{"compound": "amorphous 56ZnO–31.1GeO2–9.3MgO–3.6Ga2O3 (mol%)", "method": "r2SCAN+rVV10", "remark": "a learned potential made the glass", "harmonic heat capacity (100 K) [J/(g K)]": 0.231, "harmonic heat capacity (150 K) [J/(g K)]": 0.333, "harmonic heat capacity (200 K) [J/(g K)]": 0.412, "harmonic heat capacity (250 K) [J/(g K)]": 0.471, "harmonic heat capacity (300 K) [J/(g K)]": 0.515, "harmonic heat capacity (400 K) [J/(g K)]": 0.573}
{"compound": "cubic Eu1 La1 Mg4", "space_group": "No. 216", "method": "r2SCAN+rVV10", "shear modulus [GPa]": 21, "Young's modulus [GPa]": 51}
{"compound": "cubic Cr1 Ga12 Y4", "space_group": "No. 229", "method": "DFT (r2SCAN)", "magnetic moment [μB/atom]": 0.0}
{"compound": "tetragonal Ge1 Ni9 Ti2", "space_group": "No. 123", "method": "DFT (r2SCAN)", "electrons per atom (filled shells, Ge 4p)": 3.1, "band centre from the Fermi level (filled shells, Ge 4p) [eV]": -5.07}
{"compound": "monoclinic tricalcium uranate (Ca3UO6)", "space_group": "No. 14", "method": "r2SCAN + SOC", "r2SCAN gap with the coupling [eV]": 2.14}
{"compound": "monoclinic Ca1 Se2 Te2 Y2", "space_group": "No. 10", "method": "hybrid DFT (HSE06)", "calculated least direct gap [eV]": 1.72, "calculated band gap with spin-orbit coupling [eV]": 1.47, "calculated least direct gap with spin-orbit coupling [eV]": 1.47}
{"compound": "orthorhombic Al1 La12 Si5", "space_group": "No. 71", "method": "DFT (r2SCAN)", "magnetic moment [μB/atom]": 0.0}
{"compound": "amorphous 52.4B2O3–38.7SiO2–8.9Al2O3 (mol%)", "method": "r2SCAN with HSE06's shift", "remark": "a learned potential made the glass", "calculated Tauc gap [eV]": 7.650, "refractive index at 633 nm": 1.478}
{"compound": "Pt3Bi2Se2", "space_group": "I213", "method": "DFT (r2SCAN)", "calculated band gap with spin-orbit coupling [eV]": 0.00}
{"compound": "TiPt2S3Se3", "space_group": "P3m1", "method": "optB86b-vdW", "density of states within about 0.2 eV of the Fermi level [states/eV per atom]": 0.175}
{"compound": "hexagonal Cr1 Ru3", "space_group": "No. 194", "method": "PBEsol+DMFT", "largest lasting moment of a d shell in the paramagnet [μB]": 0.361, "largest instantaneous moment of a d shell [μB]": 2.087, "mass enhancement of the quasiparticles": 1.247}
{"compound": "tetragonal americium(III) oxychloride (AmOCl)", "space_group": "No. 129", "system": "neutral O monovacancy (V_O), 24-atom cell", "method": "DFT (r2SCAN)", "remark": "doubtful", "density of states within about 0.4 eV of the Fermi level [states/eV per atom]": 0.801, "spin polarisation near the Fermi level [%]": 100}
{"compound": "amorphous La90Zr10 oxynitride with 39% N", "method": "r2SCAN+rVV10", "remark": "a learned potential made the glass", "density [g/cm³]": 6.02}
{"compound": "monoclinic O6 Sr2 Ti1 Zr1", "space_group": "No. 12", "system": "+1.6% biaxial strain in the (001) plane, other dimensions held", "method": "rigid-ion Morse (force field)", "energy relative to the unstrained cell [meV/atom]": 7.617, "mean in-plane stress, positive in tension [GPa]": 5.648}
{"compound": "3C-carborundum", "system": "n-type carriers", "method": "r2SCAN + SOC", "Seebeck coefficient at 300 K (doping 1e+18 per cm³) [μV/K]": -442, "Seebeck coefficient at 300 K (doping 1e+19 per cm³) [μV/K]": -248, "Seebeck coefficient at 300 K (doping 1e+20 per cm³) [μV/K]": -89, "Seebeck coefficient at 300 K (doping 1e+21 per cm³) [μV/K]": -21}
{"compound": "monolayer SnS2/TaS2", "method": "r2SCAN+rVV10 with HSE06 band edges", "remark": "this method failed a lab check: a barrier's change between two contacts, against spectra", "electron barrier [eV]": 1.094, "hole barrier [eV]": 1.37}
{"compound": "monoclinic Ag1 Bi1 O6 Sr2", "space_group": "No. 14", "method": "DFT (r2SCAN)", "isochoric specific heat at 298 K [J/(g K)]": 0.349}
{"compound": "cubic Br6 Cd1 Cs2 Pb1", "space_group": "No. 225", "method": "r2SCAN+rVV10", "highest NQR line (Br) [MHz]": 85.4}
{"compound": "orthorhombic barium monosilicide (BaSi)", "space_group": "No. 63", "system": "n-type carriers", "method": "r2SCAN + SOC", "remark": "The undoped crystal's own electrons and holes change the coefficient by 10 μV/K or more up to 10²¹ per cm³ at 300 K, up to 10²¹ at 600 K and up to 10²¹ at 900 K, and the second set's often at heavier doping and lower temperature too. Those values hang on the overlap, and on giving electrons and holes the same relaxation time. r2SCAN can close a real gap. HSE06 gives these bands no gap", "highest power factor over relaxation time (300 K) [×10¹⁰ W/(m K² s)]": 0.77, "highest power factor over relaxation time (600 K) [×10¹⁰ W/(m K² s)]": 5.0, "highest power factor over relaxation time (900 K) [×10¹⁰ W/(m K² s)]": 11}
{"compound": "cubic Au3 Bi4 La3", "space_group": "No. 220", "method": "r2SCAN+rVV10", "gap slope with pressure [meV/GPa]": 21.8, "calculated gap slope with log volume [eV]": -1.62, "calculated least direct gap slope with log volume [eV]": -1.19, "hydrostatic bulk modulus [GPa]": 74.5}
{"compound": "amorphous As44Ge26Te21Se9", "method": "r2SCAN+rVV10", "remark": "a learned potential made the glass", "density [g/cm³]": 5.056, "Young's modulus [GPa]": 29.519, "mean coordination": 2.973, "mean bond length [Å]": 2.529, "formation energy [eV/atom]": 0.060}
{"compound": "SrMgSn(PO4)2", "space_group": "P-1", "method": "DFT (r2SCAN)", "bulk over shear modulus": 1.53, "longitudinal sound speed [km/s]": 4.24, "transverse sound speed [km/s]": 2.51, "mean sound speed [km/s]": 2.78, "Debye temperature [K]": 338, "minimum lattice thermal conductivity [W/(m K)]": 0.86}
{"compound": "Ba2ZnN2(101) (I4/mmm) grown on SnO2(110) (P4_2/mnm)", "method": "r2SCAN+rVV10", "work of separation [J/m²]": 1.09, "shortest distance across [Å]": 2.51, "interface dipole [eV]": -4.24}
{"compound": "tetragonal Al8 Fe4 Gd1", "space_group": "No. 139", "method": "DFT (r2SCAN)", "volume [Å³/atom]": 15}